Simulation summary

Within r2SCAN meta-GGA, the (101) facet of Fe2As (diiron arsenide) (space group #129) (top layer Fe, then Fe and As) is found to have a specific surface energy of 1.02 J/m2.
Within BEEF-vdW, a (100)-oriented LaIr2In2 surface (space group #139) (slab thickness = 8.6 Å) (remark: doubtful: it includes the strain energy of another functional's geometry) is found to have a specific surface energy of 0.99 J/m2.
Within r2SCAN meta-GGA, a (10-10)-oriented Zr5Si3C surface (space group #193) is found to have a specific surface energy of 1.88 J/m2.
The (110) surface of AcSn5 (space group Immm) was studied in r2SCAN meta-GGA (remark: perhaps lowered by a distortion), where its specific surface energy equals 0.55 J/m2.